crystal, symmetry, method, result
ScLaTiAlO6, R3, DFT-LDA, conventional cell volume (hexagonal axes) 330.6 Å³; number of atoms in the cell 30
Ni₆SbSe₂, No. 107, MACE-MPA-0 (machine-learned potential), conventional cell volume (18 atoms) 255.4 Å³